With DFT-r2SCAN, we obtain for Th2Ni17-type Y₂Co₁₇ a total magnetic moment of 28.41 μB per formula unit.
Calculations on MnZrO₃ (space group R3c) with DFT (LDA) yield a total magnetic moment of 0.00 μB per formula unit.